formula, symmetry, system, theory, result
tetragonal LaNbSi3, "I4mm, no. 107", -, r²SCAN, "logarithmic average phonon frequency ω_log 10.5 meV; London magnetic penetration depth of the defect-free crystal from r2SCAN 92 nm; r2SCAN superconducting coherence length in the clean limit 18 nm; spread of SC gap Δ(k) over the FS, r2SCAN 42 %; λ⟨ω²⟩ (r2SCAN) 348 meV²"
orthorhombic VCoB3, "Cmcm, no. 63", spin-orbit: if heavy, r²SCAN, "logarithmic average phonon frequency ω_log 41.9 meV; λep⟨(ħω)²⟩ in r²SCAN, including any correction for spin–orbit coupling 579 meV²"
CaBe2Ge2-type SmNi2As2, -, -, PBEsol, logarithmic average phonon frequency ω_log 12.3 meV; clean-limit London penetration depth 58 nm; clean-limit coherence length 3193 nm; λep⟨(ħω)²⟩ 91 meV²